Computed values

triclinic ZrSeSBr₂ (P-1) / r²SCAN+rVV10 / closest Se–S contact distance 2.20 Å / closest Zr–S contact distance 2.58 Å / closest Zr–Br contact distance 2.71 Å
monoclinic gallium germanium telluride (C2/m), ε_[100] = +2.25%, uniaxial / r²SCAN+rVV10+SOC / calculated bandgap 0.19 eV